{"formula": "La2Pt5Si", "sg": "Imm2", "xc": "r²SCAN", "resistivity–mean free path product along the worst axis [×10⁻¹⁶ Ω m²]": 68.0}
{"formula": "dysprosium", "sg": "P6₃/mmc", "xc": "r2SCAN, with independent particles", "film k at 365 nm": 2.83, "film refractive index at 365 nm": 1.74}